HSE06 hybrid DFT gives the (10-10) surface of BaZnMnF6 (P312) (ending in half a plane of BaF2 over Mn, from the bulk band edges) a CBM depth below vacuum of 1.78 eV.

r2SCAN meta-GGA predicts that Ho2Te4O11 (C2/c) (at 300 K) has a percentage ratio of third-order to harmonic forces under classical thermal sampling of 15, a percent 4-phonon contribution to τ⁻¹ of heat-carrying phonons of 9 and a wave-like tunneling share of κ_L in percent of 17.

HSE06 hybrid DFT predicts that LaTiOSe2 (C2/m) has a frequency of the highest optical mode at Γ calculated with the HSE06 hybrid functional, neglecting LO–TO splitting of 538 cm-1, a band strength A of the most intense infrared absorption with the HSE06 hybrid functional of 1022 km/mol per formula unit, a summed intensity of all IR-active modes per unit volume with the HSE06 hybrid functional of 37.57 km/mol per Å³, a fraction of the total IR intensity in the strongest line (HSE06) of 28 % and a strongest IR-active phonon frequency from the HSE06 hybrid functional of 430 cm-1.

GGA-PBEsol gives F6NiPt (R-3) ((10-10)-plane biaxial strain: +0.75%) a computed bandgap of 0.93 eV.